First-principles data

r2SCAN+U run on ZnWF6 (R-3, No. 148) finished: isochoric heat capacity (50 K) = 40.8 J/(mol K), isochoric heat capacity (100 K) = 92.8 J/(mol K), isochoric heat capacity (200 K) = 147.2 J/(mol K), isochoric heat capacity (298 K) = 170.4 J/(mol K), isochoric heat capacity (600 K) = 191.2 J/(mol K), isochoric heat capacity (1000 K) = 196.0 J/(mol K)
PBEsol+DMFT run on niobium(III) oxide (100) surface (Nb2O3) (C2/c, No. 15), 8.2 Å slab finished: electronic heat capacity coefficient γ = 2.355 mJ/(mol K²)
PBEsol+DMFT run on NbCo4Al3 (I4/mmm) finished: electronic heat capacity coefficient γ = 36.160 mJ/(mol K²)
r²SCAN run on K3Gd(BH4)6 (P21/c) finished: isochoric heat capacity (50 K) = 99 J/(mol K), isochoric heat capacity (100 K) = 197 J/(mol K), isochoric heat capacity (200 K) = 306 J/(mol K), isochoric heat capacity (298 K) = 374 J/(mol K), isochoric heat capacity (600 K) = 537 J/(mol K), isochoric heat capacity (1000 K) = 670 J/(mol K)
r²SCAN run on CuAu2Te4 (C2/m, No. 12) finished: energy above hull = 114 meV/atom, cohesive energy = 2.81 eV/atom, states at Fermi level = 0.46 per eV per atom, unenhanced Sommerfeld coefficient = 7.56 mJ/(mol K²), density = 9.40 g/cm³, formation energy with spin-orbit coupling = 0.023 eV/atom
r²SCAN run on Nb2Cr3B4 (P21/c, No. 14) finished: energy above hull = 0.0 meV/atom, cohesive energy = 5.92 eV/atom, states at Fermi level = 0.49 per eV per atom, unenhanced Sommerfeld coefficient = 10.35 mJ/(mol K²), density = 7.14 g/cm³
r²SCAN run on Zn5Ga7 (C2/m, No. 12) finished: energy above hull = 109 meV/atom, cohesive energy = 2.16 eV/atom, states at Fermi level = 0.32 per eV per atom, unenhanced Sommerfeld coefficient = 9.0 mJ/(mol K²), density = 6.96 g/cm³
r²SCAN run on YSc2Ga4 (Immm, No. 71) finished: energy above hull = 12 meV/atom, cohesive energy = 4.07 eV/atom, states at Fermi level = 0.61 per eV per atom, unenhanced Sommerfeld coefficient = 10.01 mJ/(mol K²), density = 5.32 g/cm³